First-principles data

At the GGA-PBE level, NaLiS [No. 216] (remark: doubtful) shows a mean Grüneisen parameter at 300 K of 1.666.